Simulation summary

PET-OMAD-S (machine-learned potential) gives NaBiV2O7 (C2) a unit-cell volume (22 atoms) of 331.0 Å³.
MACE-MPA-0 (machine-learned potential) gives Y₃Ni₂Zn₃ (P6̄2m) a unit-cell volume (Z = 1) of 158.0 Å³.
DFT-HSE06 predicts that InAl₂As₂Sb (Cm) has a unit-cell volume of 319.7 Å³ and a number of formula units Z of 2.
DFT-PBEsol gives BST50 (P4/mmm) a unit-cell volume (10 atoms) of 122.4 Å³ and a volume per atom of 12.24 Å³.
DFT-PBEsol gives Hf₂Mo₂C₃N (Pmmm) a unit-cell volume (Z = 1) of 88.79 Å³ and a volume per atom of 11.10 Å³.
DFT-r2SCAN gives RbK₂Yb₃S₆ (C2/m) (remark: doubtful) a unit-cell volume (Z = 2) of 620.8 Å³.
DFT-r2SCAN gives Si₉O₄N₆ (Cm) a unit-cell volume (152 atoms) of 1994 Å³ and a volume per atom of 13.12 Å³.
DFT-PBEsol predicts that Heusler MnPd2Al (Fm-3m) has a unit-cell volume of 226.1 Å³ and a number of atoms in the cell of 16.